AuCrS2 [R-3m] by DFT (r2SCAN) => vibrational free energy at 50 K 42 meV per atom, vibrational free energy at 100 K 38 meV per atom, vibrational free energy at 200 K 21 meV per atom, vibrational free energy at 298 K -5 meV per atom, vibrational free energy at 600 K -126 meV per atom, vibrational free energy at 1000 K -345 meV per atom
Y3AlO6 [R-3] by DFT (r2SCAN) => vibrational free energy at 50 K 66 meV per atom, vibrational free energy at 100 K 65 meV per atom, vibrational free energy at 200 K 57 meV per atom, vibrational free energy at 298 K 43 meV per atom, vibrational free energy at 600 K -38 meV per atom, vibrational free energy at 1000 K -202 meV per atom
Cu3Si [I4/mmm] by DFT (r2SCAN) => vibrational free energy at 50 K 34 meV per atom, vibrational free energy at 100 K 31 meV per atom, vibrational free energy at 200 K 15 meV per atom, vibrational free energy at 298 K -11 meV per atom, vibrational free energy at 600 K -136 meV per atom, vibrational free energy at 1000 K -359 meV per atom